Rb$_{2}$KSiHS$_{3}$ (Cm) by DFT (LDA) → unit cell volume (Z = 2) 387.7 Å³, volume per atom 24.23 Å³
lithium tetrachlorogallate (I$\bar{4}$) by HSEsol → unit cell volume (Z = 2) 324.0 Å³